First-principles data

* Mg3CdCl8 in R-3m: HSE06 computed minimum vertical gap between the valence and conduction bands 5.66 eV, computed band-gap energy (incl. SOC) 5.62 eV
* ThN in P4/nmm, #129: r²SCAN G 28 GPa, modulus of elasticity 68 GPa
* amorphous Al56Si44 oxynitride with 50% N: r2SCAN+rVV10 (remark: a learned potential made the glass) optical relative permittivity ε$_{opt}$ 3.43, static relative permittivity 9.20
* As$_2$Se$_3$ in R$\bar{3}$m, #166: r2SCAN+rVV10 and r2SCAN average high-frequency dielectric constant ε$_∞$ 27.82 [measured: As2Se3 (phase not stated): electronic permittivity = 8.8 (along c, 300 K)]
* Nb$_4$GaC$_2$ in R$\bar{3}$m, #166: r²SCAN density of electronic states at ε$_F$ 0.44 per eV per atom
* trigonal Ta$_2$N(11$\bar{2}$$\bar{1}$)/tetragonal SrO$_2$(001): r2SCAN+rVV10 shortest distance across the interface 1.88 Å, interface dipole (ID) 0.41 eV
* monolayer WS$_2$ contacted by NiAl(110): r2SCAN+rVV10 rigid work of separation 0.608 J m-2, interlayer spacing at the contact 2.507 Å, contact work function 4.814 eV, change in vacuum level upon adsorption of the 2D material -0.238 eV
* Ta$_2$V$_3$Ru in R$\bar{3}$m, #166: r²SCAN mean Bader basin volume V$_{Bader}$ of Ta 16.8 Å3, mean Bader basin volume V$_{Bader}$ of V 12.0 Å3, mean Bader basin volume V$_{Bader}$ of Ru 20.4 Å3
* RbBe$_2$F$_5$ in C2, #5, negative charge carriers (e⁻): r2SCAN+SOC Seebeck coefficient at 600 K and a carrier concentration of 1e+18 cm⁻³ -515 uV/K, Seebeck coefficient at 600 K and a carrier concentration of 1e+19 cm⁻³ -318 uV/K, Seebeck coefficient at 600 K and a carrier concentration of 1e+20 cm⁻³ -140 uV/K
* Ag$_2$HgRhF$_8$ in P2/m, #10: r²SCAN Curie temperature 64 K, mean-field ordering temperature 89 K, Curie-Weiss temperature θ$_{CW}$ 89 K, bandwidth of spin-wave excitations 74 meV
* LaEuGe$_2$O$_7$ in C2, #5: r²SCAN VBM offset between the two spin channels 0.58 eV, energy separation between the spin-up and spin-down conduction band minima 3.39 eV
* trigonal Ta$_2$C(0001)/tetragonal TaAs(101): r2SCAN+rVV10 work of separation W$_{sep}$ 4.29 J m-2, shortest distance across the interface 2.45 Å, contact potential difference (CPD) 0.40 eV